Simulation summary

monoclinic La₆Si₂Te₃Se in C2/m by r2SCAN+rVV10 -> spectral reflectance R(λ) at 450 nm 30 %, spectral reflectance R(λ) at 550 nm 29 %, spectral reflectance R(λ) at 633 nm 28 %, spectral reflectance R(λ) at 650 nm 28 %
MgRhCuZn in F-43m by DFT-r2SCAN -> spectral reflectance R(λ) at 450 nm 48 %, spectral reflectance R(λ) at 550 nm 58 %, spectral reflectance R(λ) at 633 nm 64 %, spectral reflectance R(λ) at 650 nm 65 %
monoclinic La₃NiC₄ in C2/m by DFT-r2SCAN -> spectral reflectance R(λ) at 450 nm 36 %, spectral reflectance R(λ) at 550 nm 45 %, spectral reflectance R(λ) at 633 nm 54 %, spectral reflectance R(λ) at 650 nm 54 %
monoclinic Mg₈IrAu₂ in C2/m by DFT-r2SCAN -> spectral reflectance R(λ) at 450 nm 67 %, spectral reflectance R(λ) at 550 nm 59 %, spectral reflectance R(λ) at 633 nm 64 %, spectral reflectance R(λ) at 650 nm 66 %
orthorhombic Ba₃Pd₃Au₂ in Cmcm by DFT-r2SCAN -> spectral reflectance R(λ) at 450 nm 39 %, spectral reflectance R(λ) at 550 nm 40 %, spectral reflectance R(λ) at 633 nm 41 %, spectral reflectance R(λ) at 650 nm 42 %
tetragonal CaScMg₂ in P4/mmm by DFT-r2SCAN -> spectral reflectance R(λ) at 450 nm 54 %, spectral reflectance R(λ) at 550 nm 53 %, spectral reflectance R(λ) at 633 nm 50 %, spectral reflectance R(λ) at 650 nm 50 %
orthorhombic TiPdGe in Pnma by DFT-r2SCAN -> spectral reflectance R(λ) at 450 nm 52 %, spectral reflectance R(λ) at 550 nm 53 %, spectral reflectance R(λ) at 633 nm 56 %, spectral reflectance R(λ) at 650 nm 56 %
rhombohedral HgMnSe₂ in R3̄m by r2SCAN+rVV10 -> spectral reflectance R(λ) at 450 nm 43 %, spectral reflectance R(λ) at 550 nm 44 %, spectral reflectance R(λ) at 633 nm 44 %, spectral reflectance R(λ) at 650 nm 44 %
Pd4AuSe in C2/c by DFT-r2SCAN -> spectral reflectance R(λ) at 450 nm 55 %, spectral reflectance R(λ) at 550 nm 59 %, spectral reflectance R(λ) at 633 nm 61 %, spectral reflectance R(λ) at 650 nm 61 %
tetragonal Ca₂AgZn₇ in P4̄m2 by DFT-r2SCAN -> spectral reflectance R(λ) at 450 nm 71 %, spectral reflectance R(λ) at 550 nm 81 %, spectral reflectance R(λ) at 633 nm 84 %, spectral reflectance R(λ) at 650 nm 84 %
Tl2PaSn2S6 in C2/m by r2SCAN+rVV10 -> spectral reflectance R(λ) at 450 nm 34 %, spectral reflectance R(λ) at 550 nm 25 %, spectral reflectance R(λ) at 633 nm 29 %, spectral reflectance R(λ) at 650 nm 29 %
BaPtSb in I41md by r2SCAN+rVV10 -> spectral reflectance R(λ) at 450 nm 30 %, spectral reflectance R(λ) at 550 nm 40 %, spectral reflectance R(λ) at 633 nm 43 %, spectral reflectance R(λ) at 650 nm 46 %
tetragonal Nb₃Rh₂Au in P4/mmm by DFT-r2SCAN -> spectral reflectance R(λ) at 450 nm 54 %, spectral reflectance R(λ) at 550 nm 63 %, spectral reflectance R(λ) at 633 nm 64 %, spectral reflectance R(λ) at 650 nm 63 %
orthorhombic Ca₆RhPt in Amm2 by r2SCAN+rVV10 -> spectral reflectance R(λ) at 450 nm 48 %, spectral reflectance R(λ) at 550 nm 54 %, spectral reflectance R(λ) at 633 nm 60 %, spectral reflectance R(λ) at 650 nm 61 %
tetragonal LaRhAgSn₂ in P4/nmm by DFT-r2SCAN -> spectral reflectance R(λ) at 450 nm 40 %, spectral reflectance R(λ) at 550 nm 46 %, spectral reflectance R(λ) at 633 nm 48 %, spectral reflectance R(λ) at 650 nm 50 %
La3SnO6 in Cmc21 by DFT-r2SCAN -> spectral reflectance R(λ) at 450 nm 13 %, spectral reflectance R(λ) at 550 nm 10 %, spectral reflectance R(λ) at 633 nm 12 %, spectral reflectance R(λ) at 650 nm 14 %
trigonal Ba₃Au₄Zn₂Al₂ in P3̄m1 by DFT-r2SCAN -> spectral reflectance R(λ) at 450 nm 52 %, spectral reflectance R(λ) at 550 nm 57 %, spectral reflectance R(λ) at 633 nm 60 %, spectral reflectance R(λ) at 650 nm 60 %
tetragonal SrNbRuAs₂ in I4̄m2 by DFT-r2SCAN -> spectral reflectance R(λ) at 450 nm 44 %, spectral reflectance R(λ) at 550 nm 38 %, spectral reflectance R(λ) at 633 nm 46 %, spectral reflectance R(λ) at 650 nm 46 %
monoclinic Ca₃NiZn₃ in C2/m by DFT-r2SCAN -> spectral reflectance R(λ) at 450 nm 61 %, spectral reflectance R(λ) at 550 nm 65 %, spectral reflectance R(λ) at 633 nm 65 %, spectral reflectance R(λ) at 650 nm 66 %
monoclinic La₄RuAg₂ in C2/m by DFT-r2SCAN -> spectral reflectance R(λ) at 450 nm 52 %, spectral reflectance R(λ) at 550 nm 52 %, spectral reflectance R(λ) at 633 nm 54 %, spectral reflectance R(λ) at 650 nm 55 %
CaFe2Si2 in I4/mmm by DFT-r2SCAN -> spectral reflectance R(λ) at 450 nm 45 %, spectral reflectance R(λ) at 550 nm 50 %, spectral reflectance R(λ) at 633 nm 50 %, spectral reflectance R(λ) at 650 nm 51 %
tetragonal CaNiAs₂ in I4/mmm by DFT-r2SCAN -> spectral reflectance R(λ) at 450 nm 47 %, spectral reflectance R(λ) at 550 nm 55 %, spectral reflectance R(λ) at 633 nm 64 %, spectral reflectance R(λ) at 650 nm 65 %
tetragonal Y₂HfPt₂ in P4/mbm by DFT-r2SCAN -> spectral reflectance R(λ) at 450 nm 50 %, spectral reflectance R(λ) at 550 nm 55 %, spectral reflectance R(λ) at 633 nm 55 %, spectral reflectance R(λ) at 650 nm 54 %
Mg5In5Ga2 in C2/m by DFT-r2SCAN -> spectral reflectance R(λ) at 450 nm 87 %, spectral reflectance R(λ) at 550 nm 86 %, spectral reflectance R(λ) at 633 nm 86 %, spectral reflectance R(λ) at 650 nm 86 %
orthorhombic Mg₂Zn₅Ga₃ in Ibam by DFT-r2SCAN -> spectral reflectance R(λ) at 450 nm 68 %, spectral reflectance R(λ) at 550 nm 68 %, spectral reflectance R(λ) at 633 nm 70 %, spectral reflectance R(λ) at 650 nm 70 %
HfZr2Sn4Sb2 in C2 by DFT-r2SCAN -> spectral reflectance R(λ) at 450 nm 58 %, spectral reflectance R(λ) at 550 nm 60 %, spectral reflectance R(λ) at 633 nm 59 %, spectral reflectance R(λ) at 650 nm 59 %
La3Y2Mg in P4/mmm by DFT-r2SCAN -> spectral reflectance R(λ) at 450 nm 59 %, spectral reflectance R(λ) at 550 nm 58 %, spectral reflectance R(λ) at 633 nm 60 %, spectral reflectance R(λ) at 650 nm 60 %
Ra2CaOsO6 in Fm-3m by DFT-r2SCAN -> spectral reflectance R(λ) at 450 nm 21 %, spectral reflectance R(λ) at 550 nm 18 %, spectral reflectance R(λ) at 633 nm 16 %, spectral reflectance R(λ) at 650 nm 15 %
cubic LaCu₂In in Fm3̄m by DFT-r2SCAN -> spectral reflectance R(λ) at 450 nm 46 %, spectral reflectance R(λ) at 550 nm 60 %, spectral reflectance R(λ) at 633 nm 67 %, spectral reflectance R(λ) at 650 nm 67 %
rhombohedral Ni₃ZnGa₃ in R3̄m by DFT-r2SCAN -> spectral reflectance R(λ) at 450 nm 44 %, spectral reflectance R(λ) at 550 nm 43 %, spectral reflectance R(λ) at 633 nm 49 %, spectral reflectance R(λ) at 650 nm 52 %
tetragonal CrRh₈ in I4/mmm by DFT-r2SCAN -> spectral reflectance R(λ) at 450 nm 74 %, spectral reflectance R(λ) at 550 nm 75 %, spectral reflectance R(λ) at 633 nm 79 %, spectral reflectance R(λ) at 650 nm 79 %
hexagonal YAg₂Al₃ in P6/mmm by DFT-r2SCAN -> spectral reflectance R(λ) at 450 nm 57 %, spectral reflectance R(λ) at 550 nm 62 %, spectral reflectance R(λ) at 633 nm 60 %, spectral reflectance R(λ) at 650 nm 59 %